Simulation summary

C₉H₁₁N₃O₂ (Cc, No. 9) | r2SCAN+rVV10 shifted to the HSE06 gap | direct absorption onset at α = 1 μm⁻¹: 3.89 eV | calculated excess of the optical onset over the energy gap: 0.05 eV | direct absorption onset at α = 10 μm⁻¹: 3.89 eV | absorption coefficient at 589 nm from direct transitions: 0.00 per μm | ideal solar cell efficiency for a 0.5 μm thick absorber with direct absorption only: 0.1 %
YBiHgO₄ (C2/m, No. 12) | r2SCAN shifted to the HSE06 gap | direct absorption onset at α = 1 μm⁻¹: 3.22 eV | calculated excess of the optical onset over the energy gap: 0.15 eV | direct absorption onset at α = 10 μm⁻¹: 3.85 eV | absorption coefficient at 589 nm from direct transitions: 0.00 per μm | ideal solar cell efficiency for a 0.5 μm thick absorber with direct absorption only: 2.6 %
Ca₂YW₂O₈(AsO₄) (I4₁/a, No. 88) | r2SCAN shifted to the HSE06 gap | direct absorption onset at α = 1 μm⁻¹: 5.53 eV | calculated excess of the optical onset over the energy gap: 0.07 eV | direct absorption onset at α = 10 μm⁻¹: 5.95 eV | absorption coefficient at 589 nm from direct transitions: 0.00 per μm | ideal solar cell efficiency for a 0.5 μm thick absorber with direct absorption only: 0.0 %
Ca2V2O7 (P-1) | r2SCAN shifted to the HSE06 gap | direct absorption onset at α = 1 μm⁻¹: 4.67 eV | calculated excess of the optical onset over the energy gap: 0.11 eV | direct absorption onset at α = 10 μm⁻¹: 4.90 eV | absorption coefficient at 589 nm from direct transitions: 0.00 per μm | ideal solar cell efficiency for a 0.5 μm thick absorber with direct absorption only: 0.0 %
Cs₂CuF₅ (P4/mmm, No. 123) | r2SCAN shifted to the HSE06 gap | direct absorption onset at α = 1 μm⁻¹: 4.03 eV | calculated excess of the optical onset over the energy gap: 0.57 eV | direct absorption onset at α = 10 μm⁻¹: 4.13 eV | absorption coefficient at 589 nm from direct transitions: 0.00 per μm | ideal solar cell efficiency for a 0.5 μm thick absorber with direct absorption only: 0.0 %
C₈H₈Br₂O (P2₁, No. 4) | r2SCAN+rVV10 shifted to the HSE06 gap | direct absorption onset at α = 1 μm⁻¹: 4.64 eV | calculated excess of the optical onset over the energy gap: 0.02 eV | direct absorption onset at α = 10 μm⁻¹: 4.70 eV | absorption coefficient at 589 nm from direct transitions: 0.00 per μm | ideal solar cell efficiency for a 0.5 μm thick absorber with direct absorption only: 0.0 %
NaTl₃Fe₂Cl₈ (C2, No. 5) | r2SCAN+U+rVV10 shifted to the HSE06 gap | direct absorption onset at α = 1 μm⁻¹: 3.77 eV | calculated excess of the optical onset over the energy gap: 0.01 eV | direct absorption onset at α = 10 μm⁻¹: 5.17 eV | absorption coefficient at 589 nm from direct transitions: 0.00 per μm | ideal solar cell efficiency for a 0.5 μm thick absorber with direct absorption only: 0.3 %
AlSnO₃ (P3̄1m, No. 162) | r2SCAN shifted to the HSE06 gap | direct absorption onset at α = 1 μm⁻¹: 3.49 eV | calculated excess of the optical onset over the energy gap: 0.02 eV | direct absorption onset at α = 10 μm⁻¹: 4.36 eV | absorption coefficient at 589 nm from direct transitions: 0.00 per μm | ideal solar cell efficiency for a 0.5 μm thick absorber with direct absorption only: 1.3 %
MgFe2Cl8 (C2/m) | r2SCAN+U+rVV10 shifted to the HSE06 gap | direct absorption onset at α = 1 μm⁻¹: 3.51 eV | calculated excess of the optical onset over the energy gap: 0.06 eV | direct absorption onset at α = 10 μm⁻¹: 3.62 eV | absorption coefficient at 589 nm from direct transitions: 0.00 per μm | ideal solar cell efficiency for a 0.5 μm thick absorber with direct absorption only: 1.2 %
C₁₂H₁₀CuN₆O₃ (P1̄, No. 2) | r2SCAN+rVV10 shifted to the HSE06 gap | direct absorption onset at α = 1 μm⁻¹: 3.33 eV | calculated excess of the optical onset over the energy gap: 0.40 eV | direct absorption onset at α = 10 μm⁻¹: 3.63 eV | absorption coefficient at 589 nm from direct transitions: 0.00 per μm | ideal solar cell efficiency for a 0.5 μm thick absorber with direct absorption only: 2.8 %
Ag₂CdBr₂Cl₂ (Pmn2₁, No. 31) | r2SCAN+rVV10 shifted to the HSE06 gap | direct absorption onset at α = 1 μm⁻¹: 3.18 eV | calculated excess of the optical onset over the energy gap: 0.31 eV | direct absorption onset at α = 10 μm⁻¹: 4.58 eV | absorption coefficient at 589 nm from direct transitions: 0.00 per μm | ideal solar cell efficiency for a 0.5 μm thick absorber with direct absorption only: 3.2 %
Cs₄PbMg₃F₁₂ (R3̄m, No. 166) | r2SCAN shifted to the HSE06 gap + SOC | direct absorption onset at α = 1 μm⁻¹: 6.31 eV | calculated excess of the optical onset over the energy gap: 0.37 eV | direct absorption onset at α = 10 μm⁻¹: 6.31 eV | absorption coefficient at 589 nm from direct transitions: 0.00 per μm | ideal solar cell efficiency for a 0.5 μm thick absorber with direct absorption only: 0.0 %